Computed values

DFT-PBEsol run on Rb2CoO3 (Cmce) (remark: not the ground state) finished: total spin moment = 1.28 μB per formula unit
DFT-PBE run on MnAl (Pm-3m) (remark: another spin order may be lower) finished: total spin moment = 1.87 μB per formula unit
DFT-PBEsol run on Mn2Ru4SiGe (No. 123) (remark: another spin order may be lower) finished: total spin moment = 6.04 μB per formula unit
DFT-r2SCAN run on Ti2AgN (No. 194) finished: total spin moment = 0.00 μB per formula unit
r2SCAN+rVV10 run on Ba2CdO2F2 (No. 139) finished: total spin moment = 0.00 μB per formula unit
DFT-r2SCAN run on MoCd6 (No. 225) finished: total spin moment = 0.20 μB per formula unit
MS2 run on B2 YRh (No. 221) finished: total spin moment = 0.00 μB per formula unit
r2SCAN+rVV10 run on RbKGe2Cl6 (No. 11) finished: total spin moment = 0.00 μB per formula unit
DFT-r2SCAN run on Fe8C (No. 139) finished: total spin moment = 20.14 μB per formula unit
DFT-r2SCAN run on HgVS2 (No. 26) finished: total spin moment = 0.00 μB per formula unit
DFT-r2SCAN run on Li4(PO4)F (No. 4) finished: total spin moment = 0.00 μB per formula unit
DFT-r2SCAN run on Ni3Sc12N12H2 (Immm) (remark: the magnetic order is undecided) finished: total spin moment = 0.84 μB per formula unit
DFT-PBE run on TbPtGe2 (Immm) (remark: 4f moments left out) finished: total spin moment = 0.00 μB per formula unit
HSEsol run on SrVO2 (No. 166) (remark: not the ground state) finished: total spin moment = 3.0 μB per formula unit
HSE06+D3 run on wurtzite CdTe (P63mc) finished: total spin moment = 0.00 μB per formula unit
r2SCAN+U run on Li7Mn20O40 (No. 1) finished: total spin moment = 0.00 μB per formula unit